Computed values

## Cs2Mn3Te4 (Ibam, No. 72)
r²SCAN+rVV10 results
a-axis electron effective mass: 1.7 mₑ
electron effective mass m_e* along the c direction: 4.5 mₑ
electron effective mass along [010]: 5.0 mₑ

## MnN2O2 (P2_1/m, No. 11)
r²SCAN+rVV10 results
electron effective mass along [010]: 4.5 mₑ
a-axis electron effective mass: 15 mₑ

## RbNaSrCl4 (P2_1/m, No. 11)
r²SCAN+rVV10 results
electron effective mass along [010]: 0.47 mₑ
electron effective mass at 2° from the normal to the bc plane: 0.48 mₑ
electron effective mass along a direction 2° from [001]: 0.49 mₑ

## PbTi3O7 (P2_1/m, No. 11)
DFT (r2SCAN) results
electron effective mass along [010]: 1.3 mₑ
a-axis electron effective mass: 5.5 mₑ